When fcc cobalt is calculated with r2SCAN, the unit cell volume is 43.44 Å³ and the number of atoms in the cell is 4. We ran r2SCAN+rVV10 on InTlCl4 in I-42m, No. 121 and found that its unit cell volume (Z = 2) is 385.6 Å³. When SnHfSr2O6 in P4/mmm, No. 123 is calculated with PBEsol, the unit cell volume is 135.8 Å³, the number of atoms in the cell is 10 and the volume per atom is 13.58 Å³. We ran r2SCAN+rVV10 on Td-tungsten ditelluride and found that its unit cell volume is 316.1 Å³, its number of formula units Z is 4 and its volume per atom is 26.34 Å³. We ran SevenNet-0 (machine-learned potential) on TeO2 in C2 and found that its unit cell volume is 194.5 Å³ and its number of atoms in the cell is 12. We ran r2SCAN on CaMn2As2 in P63/mmc and found that its unit cell volume is 216.4 Å³ and its number of atoms in the cell is 10. We ran BLYP on Na2HfF6 in P-62m and found that its unit cell volume is 107.1 Å³ and its number of atoms in the cell is 9. When ScK2SbTe3S in Pm, No. 6 is calculated with PBEsol, the unit cell volume is 247.0 Å³ and the number of atoms in the cell is 8. When MgMoO3 in P-1 is calculated with r2SCAN+U, the unit cell volume is 109.5 Å³ and the number of atoms in the cell is 10. We ran HSE06 on Cu5Ag2 in R-3m, No. 166 and found that its unit cell volume (hexagonal axes, Z = 3) is 290.7 Å³. We ran OFR2 on NiTaTi2 in P4/mmm, No. 123 and found that its unit cell volume (4 atoms) is 61.13 Å³. When BiSbAlS4Br in Cm is calculated with r2SCAN+D3(BJ)-ATM, the unit cell volume is 378.8 Å³, the number of atoms in the cell is 16 and the volume per atom is 23.68 Å³. We ran EAM (force field) on Al4CuTi5 in P4/mmm, No. 123 and found that its unit cell volume is 168.3 Å³ and its number of formula units Z is 1. When GaRh2V in I4/mmm, No. 139 is calculated with PBEsol, the unit cell volume (8 atoms) is 106.7 Å³. When C18H14N2O6 in P-1 is calculated with r2SCAN+rVV10, the unit cell volume (Z = 2) is 748.0 Å³. We ran PBEsol on In2Ni5Co in I4/mmm, No. 139 and found that its unit cell volume is 200.2 Å³ and its number of formula units Z is 2. When PtCuAl in Ama2 is calculated with PBEsol, the unit cell volume is 161.3 Å³ and the number of atoms in the cell is 12. We ran r2SCAN on Ni3Ti-type Pd3Ti and found that its unit cell volume is 236.2 Å³ and its number of formula units Z is 4. When ZnMg3CsPAs2 in Pmm2, No. 25 is calculated with r2SCAN, the unit cell volume (Z = 1) is 202.7 Å³ and the volume per atom is 25.33 Å³. When Ir2ZrSc in P4/mmm, No. 123 is calculated with HSE06, the unit cell volume is 68.49 Å³ and the number of formula units Z is 1. When Al3ScO6 in R3, No. 146 is calculated with MACE-MPA-0 (machine-learned potential), the unit cell volume (hexagonal axes, Z = 3) is 283.4 Å³. When W2Ta in Fd-3m, No. 227 is calculated with r2SCAN, the unit cell volume is 414.2 Å³ and the number of atoms in the cell is 24. We ran r2SCAN+rVV10 on θ-TaN in P-6m2 and found that its unit cell volume (Z = 1) is 21.55 Å³. We ran PBE on PdPtSi2 in Pmn21, No. 31 and found that its unit cell volume is 122.1 Å³, its number of formula units Z is 2 and its volume per atom is 15.26 Å³. When Y2NiCoO6 in R-3 is calculated with r2SCAN+U, the unit cell volume (hexagonal axes, 30 atoms) is 318.0 Å³. When C30H8F10N4 in P-1, No. 2 is calculated with r2SCAN+rVV10, the unit cell volume (52 atoms) is 530.9 Å³. We ran rev-vdW-DF2 on Ga2NP in P-6m2, No. 187 and found that its unit cell volume is 81.07 Å³ and its number of formula units Z is 1. We ran revPBE+D3 on ZnCdO2 in P3m1, No. 156 and found that its unit cell volume (4 atoms) is 58.87 Å³ and its volume per atom is 14.72 Å³. When MoTa2NbB4 in Amm2, No. 38 is calculated with PET-MAD-S 1.6 (machine-learned potential), the unit cell volume (16 atoms) is 176.5 Å³. When HfSi (hafnium monosilicide) in Fm-3m, No. 225 is calculated with LDA, the unit cell volume (Z = 4) is 144.7 Å³. When Ga7P4As2Sb in Cm, No. 8 is calculated with SevenNet-l3i5 (machine-learned potential), the unit cell volume (Z = 2) is 635.6 Å³. We ran r2SCAN on CuHfSi2 in P4/nmm, No. 129 and found that its unit cell volume is 120.6 Å³ and its number of formula units Z is 2.